Calculated properties

formula  space group  theory  reflectance at a wavelength of 450 nm [%]  reflectance at a wavelength of 550 nm [%]  reflectance at a wavelength of 633 nm [%]  reflectance at a wavelength of 650 nm [%]
Ca3ZrTa3N8  R-3m  DFT (r2SCAN)  35  25  20  19